Simulation summary

Crystal & Space group & Method & Largest altermagnetic band splitting [eV] & Average altermagnetic spin splitting [eV] & E(lowest non-altermagnetic order) − E(lowest altermagnetic order) [meV per magnetic atom] \\
\hline
iron orthovanadate & I41md & r2SCAN+U & 0.62 & 0.106 & 8.5 \\